Simulation summary

- HfSeS in P2<sub>1</sub>/m, no. 11, T = 600 K: r2SCAN+rVV10 lattice thermal conductivity (k<sub>L</sub>) 4.3 W/m-K, lattice thermal conductivity κ<sub>l</sub> in the absence of isotopic disorder 4.3 W/m-K, lattice thermal conductivity including grain-boundary scattering (100 nm grains) 2.8 W/m-K, lattice component of thermal diffusivity 2.5 mm²/s, C<sub>V</sub>/V 1.70 MJ/(m³ K), heat-capacity-weighted anharmonic phonon linewidth as a percentage of frequency 7.3